{"compound": "ScFe2Pd9", "space_group": "P4/mmm, tetragonal", "method": "r2SCAN", "ρ × λ (worst axis) [×10⁻¹⁶ Ω m²]": 20.6, "current spin polarization [%]": 35}
{"compound": "α-Cu3V2O8", "space_group": "P-1", "system": "at 300 K", "method": "r2SCAN", "phonon frequency below which 50% of the heat is carried for a grain size of 100 nm [1/cm]": 97, "phonon frequency below which 90% of the heat is carried for a grain size of 100 nm [1/cm]": 260}
{"compound": "Ac3AgHg2", "space_group": "Cmmm, orthorhombic", "method": "r2SCAN", "density of electronic states at εF [per eV per atom]": 0.83}
{"compound": "RbSrCl3", "space_group": "Pnma", "method": "r²SCAN+rVV10", "E above hull [meV atom⁻¹]": 33, "E_coh per atom [eV per atom]": 4.00, "mass per unit volume [g/cc]": 2.85}
{"compound": "NiRu2PtAl4", "space_group": "R-3m", "method": "r2SCAN", "nickel 3d density of states at the Fermi energy per eV per nickel atom": 0.58, "ruthenium 4d density of states at the Fermi energy per eV per ruthenium atom": 0.67, "platinum 5d density of states at the Fermi energy per eV per platinum atom": 0.25, "aluminum 3p density of states at the Fermi energy per eV per aluminum atom": 0.15}
{"compound": "amorphous As26S74", "method": "r²SCAN+rVV10", "remark": "a learned potential made the glass", "mean Born charge of As [e]": 1.87, "mean Born charge of S [e]": -0.66}
{"compound": "NiMgGa", "space_group": "Amm2, orthorhombic", "method": "PET-OMat-S (machine-learned potential)", "remark": "without LO-TO splitting", "highest Γ-point phonon frequency [1/cm]": 347}
{"compound": "CoRhAl2", "space_group": "P4/mmm, tetragonal", "method": "r2SCAN", "Co–Al nearest-neighbor distance [Å]": 2.47, "Rh–Al nearest-neighbor distance [Å]": 2.57}
{"compound": "sapphire (Al2O3)", "system": "vacancy–H defect pair (V_Al–H_i)", "method": "HSE06", "remark": "the host may rearrange around v_Al–H_i(+1)", "transition level ε(+/0) measured from the VBM [eV]": 1.07, "transition level ε(+/0) measured down from the CBM [eV]": 7.04}
{"compound": "CuAu3ZnGa", "space_group": "P21/m, monoclinic", "method": "r2SCAN", "Vzz(Cu) [×10²¹ V/m²]": -1.10, "asymmetry parameter of the electric field gradient at Cu": 0.59, "modulus of the copper nuclear quadrupole coupling e²Qq/h [MHz]": 5.86, "frequency of the uppermost Cu NQR line [MHz]": 3.10, "Vzz(Zn) [×10²¹ V/m²]": 2.39, "asymmetry parameter of the electric field gradient at Zn": 0.19}
{"compound": "Mg4PtZn3", "space_group": "P4/mmm, tetragonal", "method": "r2SCAN", "plasma frequency [eV]": 7.21, "rms Fermi velocity ⟨v_F²⟩^(1/2) [×10⁵ m/s]": 10.8, "ρ0 × λ [×10⁻¹⁶ Ω m²]": 10.8, "minimum plasma frequency [eV]": 6.76, "maximum Drude plasma frequency [eV]": 7.42, "ρλ product along the best axis [×10⁻¹⁶ Ω m²]": 10.4}
{"compound": "LiSn", "space_group": "P2/m, monoclinic", "system": "119Sn nuclear gamma resonance (NGR) spectrum", "method": "r2SCAN", "mean IS (vs. CaSnO3 or SnO2) [mm/s]": 2.31}
{"compound": "CaY2Cu", "space_group": "P4/mmm", "system": "(110) surface, 12.4 Å film", "method": "LDA", "density of states within about 0.2 eV of the Fermi energy [states/eV per atom]": 1.172}
{"compound": "junction between Si1−xGex (x = 0.8125) and Si1−xGex (x = 0.28125) grown on Si0.5Ge0.5(001)", "method": "HSE06 + SOC", "conduction band offset Ec(second layer) − Ec(first layer) [eV]": -0.386, "valence band offset Ev(first layer) − Ev(second layer) [eV]": 0.456, "calculated band gap Eg of the first layer [eV]": 0.812, "calculated band gap Eg of the second layer [eV]": 0.883}
{"compound": "Rb2K3AgO2Te", "space_group": "Pmm2, orthorhombic", "system": "+1% isotropic strain within the (100) plane", "method": "r2SCAN", "lattice parameter a [Å]": 5.343, "length of lattice vector b [Å]": 5.579, "c lattice constant [Å]": 9.684, "mass per unit volume [g/cc]": 3.197, "average nearest-neighbor distance [Å]": 2.606, "shortest K–X distance (X in the first shell) [Å]": 2.689}
{"compound": "Pd6NiBi", "space_group": "P4/mmm, tetragonal", "method": "PBEsol+DMFT", "max. long-lived d moment (PM state) [Bohr magnetons]": 0.789, "largest instantaneous d-shell magnetic moment [Bohr magnetons]": 1.053}
{"compound": "NaUBrCl4", "space_group": "C2/m, monoclinic", "method": "r²SCAN+U shifted to the HSE06 gap", "principal refractive index at 589 nm (13° from a)": 1.64, "index of refraction for b-polarized light (589 nm)": 1.68, "refractive index (589 nm, 34° from c)": 1.71}
{"compound": "Chevrel-phase Mo3Se4", "method": "r2SCAN", "volume-specific absorption cross-section σ_abs/V of a small sphere in H₂O (400–700 nm) [μm²/μm³]": 8.6, "volume-specific absorption cross-section σ_abs/V of a small sphere in H₂O (700–1350 nm) [μm²/μm³]": 4.5}
{"compound": "NaLaTi2O6", "space_group": "Pmn21, orthorhombic", "system": "neutral vacancy on the O sublattice (site 2 of 4), 40-atom supercell", "method": "DD-RSH-CAM", "remark": "doubtful", "cell spin magnetic moment [Bohr magnetons]": 2}
{"compound": "Y2MgCu3Ge4", "space_group": "P-4m2", "method": "r2SCAN", "reflectance at a wavelength of 450 nm [%]": 50, "reflectance at a wavelength of 550 nm [%]": 51, "reflectance at a wavelength of 633 nm [%]": 54, "reflectance at a wavelength of 650 nm [%]": 54}
{"compound": "YPd2Zn2", "space_group": "P21/m, monoclinic", "method": "r2SCAN", "unscreened Drude plasma energy [eV]": 4.68, "lowest bare plasma energy over all polarisations [eV]": 3.86, "lowest volume plasmon energy Ep [eV]": 10.75, "Q_LSP (−ε′/ε″) at 633 nm": 0.71, "solar absorptance αs (opaque) [%]": 36, "visible transmittance T_vis at a film thickness of 10 nm [%]": 43}
{"compound": "FexLa1−xPd3 (x = 0.5)", "space_group": "Pm-3m, cubic", "system": "substitutionally disordered alloy", "method": "r2SCAN", "mean atomic volume [Å³ per atom]": 16.5}
{"compound": "In7AlSb8", "space_group": "F-43m, cubic", "system": "holes in the valence band", "method": "HSE06 + SOC", "thermoelectric power at 900 K and a carrier density of 1e+18 cm⁻³ [μV K⁻¹]": 0, "thermoelectric power at 900 K and a carrier density of 1e+19 cm⁻³ [μV K⁻¹]": 341, "thermoelectric power at 900 K and a carrier density of 1e+20 cm⁻³ [μV K⁻¹]": 184, "thermoelectric power at 900 K and a carrier density of 1e+21 cm⁻³ [μV K⁻¹]": 61}
{"compound": "RhIr5B4", "space_group": "C2/m, monoclinic", "method": "r2SCAN", "rhodium 4d density of states at the Fermi energy per eV per rhodium atom": 0.55, "iridium 5d density of states at the Fermi energy per eV per iridium atom": 0.44, "boron 2p density of states at the Fermi energy per eV per boron atom": 0.067}
{"compound": "Ni18TlAl12Te2", "space_group": "P4/mmm, tetragonal", "method": "r2SCAN", "mass per unit volume [g/cc]": 6.95, "energy above the lowest-energy combination of other phases [meV atom⁻¹]": 34, "E_coh per atom [eV per atom]": 4.57, "electronic DOS g(EF) [per eV per atom]": 0.47}
{"compound": "V2Mn", "space_group": "Cmcm", "method": "r2SCAN", "Js [T]": 0.035, "spin polarization ratio at the Fermi level [%]": -1}
{"compound": "UNi2P2", "space_group": "I4/mmm, tetragonal", "method": "r2SCAN", "formation energy from the elements [eV per atom]": -0.90}
{"compound": "Cs2Mo3O10", "space_group": "C2/c", "method": "r2SCAN", "E above hull [meV atom⁻¹]": 0.0, "E_coh per atom [eV per atom]": 5.33, "mass per unit volume [g/cc]": 4.05}
{"compound": "Ti4SiBi2", "system": "thin film exposing the (101) face, with a thickness of about 9 Å, orientation given in the ordered crystal's own axes", "method": "PBEsol", "WF [eV]": 3.82}
{"compound": "Na2AgSbBr6", "space_group": "R3, rhombohedral", "system": "neutral vacancy on the Ag sublattice, 40 atoms per supercell, pure elements as reference", "method": "r²SCAN+D4", "remark": "doubtful: it includes the strain energy of another functional's geometry", "formation energy E_f [eV]": 0.91}
{"compound": "Fr2AuSbCl6", "space_group": "Fm-3m, cubic", "method": "r²SCAN+rVV10", "E above hull [meV atom⁻¹]": 86, "mass per unit volume [g/cc]": 5.38, "E_form (SOC) [eV per atom]": -1.410}
{"compound": "TiAl", "space_group": "Pmma, orthorhombic", "system": "Hf on the Ti site (next to 6 Al and 6 Ti), 1 of 16 replaced", "method": "optB86b-vdW", "remark": "doubtful: it includes the strain energy of another functional's geometry", "substitution energy E_sub [eV]": 0.30}